Nb$_{3}$Si$_{2}$ (space group P4/mbm, no. 127); r²SCAN+rVV10; theoretical density: 7.05 g/cc; energy relative to the most stable decomposition products: 16 meV atom⁻¹; cohesive energy (E$_{coh}$): 6.71 eV atom⁻¹; density of states at the Fermi level: 0.66 per eV per atom
Ti$_{2}$VCN$_{2}$ (space group I4mm, no. 107); PET-OMAD-S (machine-learned potential); formation energy per atom: -1.40 eV atom⁻¹